Simulation summary

We ran SOGGA on KNaP2Zn2 (P-3m1, trigonal) and found that its elastic stiffness coefficient c13 is 14.06 GPa, its elastic stiffness coefficient c33 is 43.91 GPa, its elastic stiffness coefficient c44 is 19.49 GPa, its Poisson's ratio from the Hill-averaged bulk and shear moduli is 0.215, its longitudinal sound velocity v_l (polycrystalline) is 5.080 km s⁻¹ and its isotropic aggregate V_S is 3.060 km s⁻¹. When CsRbK2ZnAs2 (R3m) is calculated with hybrid DFT (HSE06) (remark: without LO-TO splitting), the highest optical phonon frequency at Γ is 322 1/cm. We ran PBEsol+DMFT on AlHfN3Nb (P-3m1, trigonal) (P-3m1-ordered, unlike-pair fraction 0%) and found that its largest long-lived d-shell local moment in the paramagnetic state is 0.118 μB, its largest instantaneous d-shell magnetic moment is 1.609 μB and its m*/m_band is 1.084. When KErS2 (R-3m) is calculated with r²SCAN+rVV10, the ω_max is 307 1/cm, the zone-center wavenumber ν_LO of the highest longitudinal mode is 307 1/cm, the arithmetic mean of the phonon frequencies is 175 1/cm, the equivalent Debye temperature for the first phonon frequency moment is 336 K, the largest frequency gap in the phonon band structure is 0 1/cm and the vibrational zero-point energy is 32.6 meV/atom. We ran PBEsol+DMFT at 600 K with a fixed double counting on CoMoSi (Pnma, orthorhombic) and found that its share of the density of states projected onto magnetic ions at the poorer gap edge in dynamical mean-field theory (0 if there is no gap or a wide band sets it) is 0.00 %. We ran DFT (r2SCAN) on C2Ga2MnNb3 (P3m1, trigonal) and found that its absorption cross section per particle volume (C_abs/V) for a small sphere immersed in water, 400 to 700 nm is 11 μm²/μm³ and its absorption cross section per particle volume (C_abs/V) for a small sphere immersed in water, 700 to 1350 nm is 4.9 μm²/μm³. We ran r²SCAN+rVV10 on C17H17BrO4 (P-1, triclinic) and found that its formation energy is -0.2 eV per atom. When a neutral Al vacancy in YScZnAl (F-43m) (Al-rich) is calculated with DFT (r2SCAN), the E_f (unrelaxed) is 2.01 eV and the net moment change is 0.0 μB. When Ta substituting for Zn in wurtzite ZnS (P63mc) (1 in 18) is calculated with DFT (r2SCAN), the cell length a is 3.831 Å, the unit cell dimension c is 6.259 Å, the mean dopant–neighbour distance over the 4 closest atoms is 2.426 Å and the ΔV/V (per-atom volumes) is 1.525 %. When Pb5Ge2Sn3 (Imm2) is calculated with DFT (r2SCAN), the longest Sn bond length in the first coordination shell is 2.912 Å. We ran r²SCAN + spin-orbit coupling on conduction electrons in As2S6Sn3 (P-3, trigonal) (remark: The undoped crystal's own electrons and holes change the coefficient by 10 μV/K or more up to 10¹⁹ per cm³ at 600 K and up to 10¹⁹ at 900 K, and the second set's often at heavier doping and lower temperature too. Those values, of which some even have their sign reversed, hang on the gap, and on giving electrons and holes the same relaxation time. r2SCAN usually makes a gap too narrow. HSE06 gives these bands a gap of 0.76 eV) and found that its S at carrier concentration 1e+18 cm⁻³ and T = 600 K is -230 uV/K, its S at carrier concentration 1e+19 cm⁻³ and T = 600 K is -519 uV/K, its S at carrier concentration 1e+20 cm⁻³ and T = 600 K is -335 uV/K and its S at carrier concentration 1e+21 cm⁻³ and T = 600 K is -148 uV/K. When CuSnAs (P63mc) is calculated with DFT (PBEsol), the computed bandgap energy is 0.0 eV. We ran rVV10 on a 2D form of Hf2S4Se2Zr (Cm, monoclinic) (2L) and found that its E_vac − E_VBM is 6.1 eV. When chalcopyrite AISe (I-42d, tetragonal) (biaxially strained by +1% in the (110) plane) is calculated with DFT (PBEsol), the energy relative to the unstrained structure is 1.257 meV/atom and the mean in-plane stress σ_∥ (positive = tensile) is 0.755 GPa. When CaLa5P6 (C2/m, monoclinic) is calculated with r²SCAN+rVV10, the worst-axis ρ_0λ is 30.8 ×10⁻¹⁶ Ω m². When BaCu2P4 (Fddd, orthorhombic) is calculated with r²SCAN + spin-orbit coupling (remark: The undoped crystal's own electrons and holes change the coefficient by 10 μV/K or more up to 10²¹ per cm³ at 300 K, up to 10²¹ at 600 K and up to 10²¹ at 900 K, and the second set's often at heavier doping and lower temperature too. Those values, of which some even have their sign reversed, hang on the overlap, and on giving electrons and holes the same relaxation time. r2SCAN can close a real gap. HSE06 gives these bands no gap), the relaxation-time-normalized electrical conductivity of the undoped crystal parallel to the c axis at 300 K is 42 ×10¹⁸ per Ω m s, the relaxation-time-normalized electrical conductivity of the undoped crystal parallel to the c axis at 600 K is 44 ×10¹⁸ per Ω m s and the relaxation-time-normalized electrical conductivity of the undoped crystal parallel to the c axis at 900 K is 47 ×10¹⁸ per Ω m s. When Ga2Pt4ScZr (P-6m2, hexagonal) is calculated with DFT (r2SCAN), the absorption cross section per particle volume (C_abs/V) for a small sphere immersed in water, 400 to 700 nm is 13 μm²/μm³ and the absorption cross section per particle volume (C_abs/V) for a small sphere immersed in water, 700 to 1350 nm is 6.9 μm²/μm³. When Ag2CdTe4V (I-42m, tetragonal) (uniaxially strained by -1.5% along [001]) is calculated with DFT (r2SCAN), the DOS within ~0.2 eV of E_F is 0.396 states/eV per atom, the DOS spin polarization near E_F is 82.94 %, the highest spin moment of any atom is 1.615 μB, the energy relative to the unstrained structure is 0.355 meV/atom and the uniaxial stress (+ tensile, − compressive) is -0.235 GPa. We ran r²SCAN+rVV10 on HgLi2Se4Sn (I-42m, tetragonal) and found that its principal component of the electric field gradient at the lithium site is -0.025 ×10²¹ V/m², its Li quadrupolar asymmetry parameter η_Q is 0.00, its absolute value of eQV_zz/h at the lithium nucleus is 0.024 MHz, its highest pure quadrupole resonance frequency of lithium is 0.012 MHz, its principal component of the electric field gradient at the tin site is -1.92 ×10²¹ V/m² and its Sn quadrupolar asymmetry parameter η_Q is 0.00. We ran r²SCAN+U on O6Ti2W (C2/m, monoclinic) and found that its dE_g/dP is -14.7 meV/GPa, its computed slope of E_g versus the natural logarithm of volume is 3.39 eV, its computed V(∂E_g^dir/∂V) is 3.39 eV, its logarithmic volume derivative of the magnetic moment is 0.12 and its bulk modulus under hydrostatic loading is 230 GPa. We ran r²SCAN+rVV10 on BiInPb2 (21-30) (P-6m2, hexagonal) and found that its surface energy is 0.5 J/m^2. When Ag2MoO4 (silver orthomolybdate) (Fd-3m, cubic) is calculated with DFT (r2SCAN), the mean LO phonon frequency ω_LO is 34 meV. We ran HSE06 + spin-orbit coupling on Nb8O14Sr (Pbam, orthorhombic) and found that its intrinsic S at 600 K is -576 uV/K and its intrinsic S at 900 K is -426 uV/K. We ran hybrid DFT (HSE06) on AgGeInSe4 (I-4, tetragonal) and found that its minimum vertical separation between the two lowest conduction bands near the CBM (HSE06, up to 5 eV) is 1.50 eV.